DFT results

r2SCAN, harmonic, at constant volume run on Hg₃MgTe₄ in P4̄3m finished: harmonic heat capacity at 298 K by r2SCAN = 194.4 J/(mol K)